DFT results

AlScN2 [C2/m] (-1% uniaxial strain parallel to [100]) was studied in PET-OMAD-S (machine-learned potential), where its volume per atom equals 9.7 Å3/atom.